Simulation summary

| compound | space group | theory | result |
|---|---|---|---|
| AgCoPaO4 | Imma, No. 74 | r2SCAN+U | average cobalt spin moment with its induced spin polarisation included 3 μB |
| Sr2Ca4La | P3m1, No. 156 | r2SCAN | formation energy from the elements 0.02 eV per atom |
| Ni4FeS4 | I-42m, No. 121 | r2SCAN | elastic stiffness C11 140 GPa; elastic stiffness C12 62.9 GPa; elastic stiffness C13 76.2 GPa; elastic stiffness C33 140 GPa; elastic stiffness C44 42.4 GPa; elastic stiffness C66 52.9 GPa |
| MnCu4Sn (100) surface | F-43m, No. 216 | r2SCAN | work function φ 4.01 eV |